Task: estimate the HSE06 result for Bi2TeO6 (Aea2) (elements: metals).
Answer: minimum anti-site pair energy 1.79 eV

Q: What does r2SCAN+rVV10 give for Sn3SrTe4 (P4/mmm)?
A: The minimum anti-site pair energy is 0.21 eV.

Q: What does r2SCAN give for half-Heusler SnNiHf (F-43m) (remark: another defect is cheaper)?
A: The minimum anti-site pair energy is 4.81 eV.